First-principles data

LiMoSiAs (P4/nmm) by DFT (r2SCAN) -> cell volume V 116.0 Å³, number of atoms in the cell 8
monoclinic SrPtSbAs (P21/m) by PET-OMAD-S (machine-learned potential) -> unit cell volume (Z = 2) 193.5 Å³